Mn₂V₃O₈ (space group C2/m, No. 12)
functional: r²SCAN+U
B/G ratio: 3.08
P-wave velocity V_P: 6.85 km/s
transverse wave speed c_T: 3.26 km/s
average elastic wave velocity v_m: 3.67 km/s
Debye temperature: 492 K
minimum lattice thermal conductivity: 1.5 W m⁻¹ K⁻¹

LaMn₂Al₂C (space group P4/mmm, No. 123), neutral antisite aluminum on the manganese sublattice, 24-atom supercell
functional: PBEsol+DMFT
maximum long-time d-shell magnetic moment in the paramagnetic phase: 1.120 μB
maximum equal-time d-shell moment: 2.212 μB

Sc₈C₃ON₃ (space group R3̄m, No. 166)
functional: DFT (r2SCAN)
Sc 3d orbital occupancy per atom: 1.6
mean energy of the filled scandium 3d states measured from the Fermi level: -2.22 eV
C 2p orbital occupancy per atom: 3.4
mean energy of the filled carbon 2p states measured from the Fermi level: -1.43 eV
O 2p orbital occupancy per atom: 5.0
mean energy of the filled oxygen 2p states measured from the Fermi level: -5.69 eV

Ag₆Au₅Ga (space group C2/m, No. 12)
functional: DFT (r2SCAN)
intraband plasma frequency: 7.00 eV
root-mean-square Fermi velocity: 10.8 ×10⁵ m/s
product of electrical resistivity ρ and carrier mean free path λ: 11.4 ×10⁻¹⁶ Ω m²
minimum plasma frequency: 6.63 eV
maximum plasma energy ħω_p: 7.26 eV
figure of merit ρλ along the optimal transport axis: 10.3 ×10⁻¹⁶ Ω m²

ordered Mo₀.₂₅W₀.₇₅ (space group Immm, No. 71), +2% equibiaxial strain in (010)
functional: EAM (force field)
average volume per atom: 16.3 A^3/atom

B2 CoAl (space group Pm-3m)
functional: DFT (r2SCAN)
modulus of elasticity in shear: 137 GPa
elastic modulus: 327 GPa
observed: Young's modulus = 300 GPa

orthorhombic SrSnO₃ (010) on a double perovskite Ca₃WO₆ (001) substrate
functional: r²SCAN+rVV10
separation work: 3.15 J m⁻²
closest atomic contact across the interface: 1.98 Å
interfacial dipole: 1.15 eV

hexagonal LaSeF (101̄0) on a rock-salt MgO (100) substrate
functional: r²SCAN+rVV10
separation work: 0.537 J m⁻²
closest atomic contact across the interface: 1.96 Å
interfacial dipole: 0.495 eV

211 MAX phase Ta₂AlC
functional: DFT (r2SCAN)
average volume per atom: 14.3 A^3/atom

ZrGe (space group Cmcm), +3% biaxial strain in the (001) plane, other dimensions held
functional: PET-OMAD-S (machine-learned potential)
energy relative to the unstrained structure: 26.95 meV per atom
average in-plane stress (tensile positive): 7.306 GPa

ordered MgSiAs₀.₅P₁.₅ (space group C2, No. 5), vacancy on the phosphorus sublattice, 4c position, (x, y, z) = (0.25, 0.26, 0.71)
functional: r²SCAN with HSE06 band edges
remark: further charges may be stable
N_unpaired (q = +3): 0.00
N_unpaired (q = +1): 0.00
N_unpaired (q = 0): 1
N_unpaired (q = -1): 0.00

Y₂Ru₃Ga (space group P6₃/mmc, No. 194)
functional: DFT (r2SCAN)
Y 4d partial density of states at the Fermi level per eV per Y atom: 0.43
Ru 4d partial density of states at the Fermi level per eV per Ru atom: 0.61
Ga 4s partial density of states at the Fermi level per eV per Ga atom: 0.030
Ga 4p partial density of states at the Fermi level per eV per Ga atom: 0.33